Simulation summary

## monoclinic Sr3Ga2As4 (C2/c), at 300 K
r2SCAN+rVV10 results
grain-interior phonon thermal conductivity parallel to a at 100 nm grain size: 1.2 W/m-K
lattice thermal conductivity along the b axis within a single 100 nm grain: 1.5 W/m-K
single-grain lattice thermal conductivity κl (c axis, 100 nm grain): 1.2 W/m-K

## monoclinic NaCaSiO3(OH) (P21), CB electrons
HSE06+SOC results
S at carrier concentration 1e+18 cm⁻³ and T = 600 K: -485 μV K⁻¹
S at carrier concentration 1e+19 cm⁻³ and T = 600 K: -290 μV K⁻¹
S at carrier concentration 1e+20 cm⁻³ and T = 600 K: -119 μV K⁻¹

## monoclinic K3Ca2NpO6 (C2/m)
r2SCAN+U results
mean Bader charge on potassium atoms: 0.81 e
mean Bader charge on calcium atoms: 1.55 e
mean Bader charge on neptunium atoms: 2.59 e
mean Bader charge on oxygen atoms: -1.35 e

## I4/mcm CuAl2(101) on Cmce Ba5Sb4(001)
r2SCAN+rVV10 results
shortest film–substrate distance: 2.57 Å
interface dipole potential step ΔV: 2.52 eV

## monoclinic Mg2Rh3Al5 (C2/c)
DFT-r2SCAN results
electronic DOS at the Fermi energy: 0.36 per eV per atom

## rhombohedral HfS2 (R-3m), Fe dopant on a Hf site, in the growth that favours it most
r2SCAN+rVV10 with HSE06 band edges results
E_f(q = +1, EF = E_VBM): 1.37 eV
E_f(q = 0, EF = E_VBM): 1.72 eV
E_f(q = -1, EF = E_VBM): 2.35 eV
E_f(q = -2, EF = E_VBM): 3.91 eV

## tetragonal Li2Zn3GeP4(101) surface (P-42m)
DFT-r2SCAN results
remark: may be polar
surface energy σ: 0.70 J/m²

## Sc3N2 (P-3m1), +0.5% biaxial strain in the (0001) plane
PET-OMat-S (machine-learned potential) results
wavenumber of the lowest-lying optical phonon at the Brillouin zone centre (negative if imaginary): 141.6 1/cm